DFT results

| Compound | Space group | Method | Photon energy hν at the 1 per micron onset of direct absorption [eV] | Calculated onset energy in excess of the band gap E_g [eV] | Photon energy hν at the 10 per micron onset of direct absorption [eV] | α_dir(589 nm) [per μm] | Ideal solar conversion efficiency of a 0.5 micron thick PV cell without phonon-assisted absorption [%] |
|---|---|---|---|---|---|---|---|
| CeLi8O6 | R-3 | r2SCAN shifted to the HSE06 gap | 4.93 | 0.34 | 5.12 | 0.00 | 0.0 |
| MgGeS3O12 | R3c | r2SCAN shifted to the HSE06 gap | 5.48 | 0.62 | 7.20 | 0.00 | 0.0 |
| C4H11NO4 | Pca21 | r2SCAN+rVV10 shifted to the HSE06 gap | 6.82 | 0.12 | 7.22 | 0.00 | 0.0 |
| C30H20Cd3N14S12 | P-1 | r2SCAN+rVV10 shifted to the HSE06 gap | 2.99 | 0.08 | 3.99 | 0.00 | 4.3 |